Computed values

monoclinic Na<sub>4</sub>GaAlTa<sub>2</sub>O<sub>10</sub> (Cc, #9) was studied in at 0 K, r²SCAN, where its maximum r<sub>ij</sub>^S equals 36.11 pm/V, its maximum ratio of clamped n³r to the dielectric constant in the field direction equals 7.65 pm/V and its maximum clamped electro-optic figure of merit n³r equals 246.5 pm/V.